Calculated properties

SrCu3Rh4O12 [Im-3]; DFT (r2SCAN); net moment per formula unit: 1.0 μB
LaY2Ni [Pnma]; DFT (r2SCAN); total spin moment per formula unit: 1.0 μB
ScPtCd [Cmcm]; DFT (r2SCAN); magnetic moment per formula unit: 0.00 μB
Sc2CuAl3 [P6_3/mmc]; DFT (r2SCAN) (remark: the magnetic order is undecided); total magnetization: 0.33 μB per formula unit
Zn3MnS4 [I-42m]; r²SCAN+U; magnetic moment: 0.00 μB/formula unit
LaSmN2 [P4/mmm]; hybrid DFT (HSE06) (remark: another spin order may be lower); total magnetic moment per formula unit: 5.00 μB
SrFeScO4 [P-1]; r²SCAN+U+rVV10; total magnetic moment: 0.00 μB per formula unit
Sc2O3 [P6_3cm]; DFT (r2SCAN); total magnetic moment per formula unit: 0.00 μB